{"formula": "NiSrGe3", "sg": "I4mm, #107", "xc": "r2SCAN", "volume of the conventional unit cell (10 atoms) [Å³]": 190.0}
{"formula": "Bi4AgMn2Li7", "sg": "Cm, #8", "xc": "r²SCAN+rVV10", "unit-cell volume [Å³]": 575.1, "number of atoms in the cell": 28}
{"formula": "SnMnNa2Se4", "sg": "I-4, #82", "xc": "PET-OMat-S (machine-learned potential)", "remark": "doubtful: it relaxed to a cell whose proportions differ from the given one's by over 8%", "cell volume [Å³]": 481.7, "number of atoms in the cell": 16}
{"formula": "CsBrF2", "sg": "P63/mmc, #194", "xc": "PBEsol", "conventional cell volume (8 atoms) [Å³]": 245.4}
{"formula": "EuTiB2O6", "sg": "R-3, #148", "xc": "r2SCAN", "conventional cell volume (hexagonal axes, 30 atoms) [Å³]": 333.0}
{"formula": "InAsCrO6", "sg": "P312, #149", "xc": "PW91", "conventional cell volume (9 atoms) [Å³]": 96.85, "volume per atom [Å³]": 10.76}
{"formula": "Pb3Sn2Si3", "sg": "P3m1, #156", "xc": "LAK", "volume of the unit cell (Z = 1) [Å³]": 265.3}
{"formula": "AlNiRuTa", "sg": "F-43m, #216", "xc": "r2SCAN", "volume of the unit cell (Z = 4) [Å³]": 223.8}
{"formula": "BiSr3O5", "sg": "Cc, #9", "xc": "r2SCAN", "volume of the unit cell [Å³]": 1254, "number of atoms in the cell": 72}
{"formula": "Al4CdAs4Se", "sg": "R3m, #160", "xc": "HSE06", "unit cell volume (hexagonal axes) [Å³]": 717.5, "number of atoms in the cell": 30}
{"formula": "K2NiF4-type Ca2GeO4", "sg": "I4/mmm", "xc": "r2SCAN", "cell volume [Å³]": 163.0, "number of atoms in the cell": 14}
{"formula": "CuNi2Ru3", "sg": "P4mm, #99", "xc": "BEEF-vdW", "cell volume [Å³]": 77.11, "number of formula units Z": 1}
{"formula": "TiCdCu2S2Se2", "sg": "C2, #5", "xc": "r2SCAN", "cell volume [Å³]": 345.8, "number of atoms in the cell": 16}
{"formula": "Ba4LiB3N6", "sg": "Im-3m, #229", "xc": "HSE06", "volume of the conventional unit cell (Z = 2) [Å³]": 482.8}
{"formula": "NiMn2PdPt2Ru2", "sg": "C2/m, #12", "xc": "PBEsol", "unit cell volume (Z = 2) [Å³]": 212.9, "volume per atom [Å³]": 13.31}
{"formula": "Sc2Tl2TeS6", "sg": "C2/m, #12", "xc": "r²SCAN+rVV10", "volume of the unit cell [Å³]": 554.0, "number of formula units Z": 2}
{"formula": "FeSi-type RuGe", "xc": "PBEsol", "cell volume V [Å³]": 112.5, "number of formula units Z": 4}
{"formula": "PtTiSi2", "sg": "Pmma, #51", "xc": "PET-OMat-S (machine-learned potential)", "remark": "doubtful: it relaxed to a cell whose proportions differ from the given one's by over 8%", "cell volume (Z = 2) [Å³]": 114.5}
{"formula": "BaCsF3", "sg": "R3c, #161", "xc": "r2SCAN", "volume of the conventional unit cell (hexagonal axes) [Å³]": 745.5, "number of formula units Z": 6}
{"formula": "Sn2HfSe6", "sg": "C2/m, #12", "xc": "r²SCAN+D3(BJ)", "unit cell volume (Z = 2) [Å³]": 471.9}
{"formula": "Mo2PS2", "sg": "P63/mmc, #194", "xc": "r2SCAN", "unit cell volume (10 atoms) [Å³]": 173.7, "volume per atom [Å³]": 17.37}
{"formula": "Hg6S5Se", "sg": "P3m1", "xc": "PBEsol", "volume of the unit cell [Å³]": 313.1, "number of formula units Z": 1}
{"formula": "CsTe4", "sg": "P21/c, #14", "xc": "r²SCAN+rVV10", "cell volume [Å³]": 810.4, "number of atoms in the cell": 20}
{"formula": "TmPb2SbO6", "sg": "C2/c, #15", "xc": "r²SCANh", "unit cell volume (Z = 4) [Å³]": 561.6}
{"formula": "Be2LiKSb2", "sg": "P-3m1, #164", "xc": "PBEsol", "volume of the conventional unit cell [Å³]": 127.2, "number of atoms in the cell": 6}
{"formula": "ZrMoWO8", "sg": "Cm", "xc": "revTPSS", "cell volume (Z = 2) [Å³]": 382.7, "volume per atom [Å³]": 17.40}
{"formula": "spinel Al2CdSe4", "xc": "r2SCAN", "conventional cell volume (56 atoms) [Å³]": 1283}
{"formula": "quaternary Heusler SnNiCoMn", "xc": "PET-OMat-S (machine-learned potential)", "conventional cell volume (Z = 4) [Å³]": 219.4}
{"formula": "In3AlN4", "sg": "P-43m", "xc": "PBEsol", "volume of the conventional unit cell [Å³]": 112.5, "number of atoms in the cell": 8}
{"formula": "Pd2Os7Li", "sg": "P-6m2, #187", "xc": "PBE", "unit-cell volume [Å³]": 143.7, "number of formula units Z": 1, "volume per atom [Å³]": 14.37}
{"formula": "Cu2ScLa", "sg": "P4/mmm, #123", "xc": "r²SCAN+SOC", "volume of the conventional unit cell (4 atoms) [Å³]": 80.45}
{"formula": "W3VS4Se4", "sg": "Imm2, #44", "xc": "GFN1-xTB (tight binding)", "unit cell volume [Å³]": 410.1, "number of formula units Z": 2, "volume per atom [Å³]": 17.09}